Calculated properties

At the r2SCAN + spin-orbit coupling level, monoclinic CdIn2Se2S2 (C2) shows a valence split off energy of 0.23 eV, a valence spin splitting of 0.00 meV, a valence spin splitting coefficient α of 0.11 eV Å, a conduction spin splitting of 0.00 meV and a conduction spin splitting coefficient α of 0.12 eV Å.
At the HSE06 level, NaTaO2 (P21/m) shows a theoretical band gap of 0.9 eV.
According to TASK, rhombohedral AgAlGeO4 (R3c) has a theoretical excess of the least direct gap over the band gap in TASK of 0.00 eV.
According to r2SCAN, monoclinic LiYSiO4 (P21/c) has an electron Frohlich coupling of 2.38, an electron polaron binding of 180 meV, an electron polaron mass of 1.0 m_e, a hole Frohlich coupling of 4.91, a hole polaron binding of 388 meV and a mean longitudinal polar phonon of 73 meV.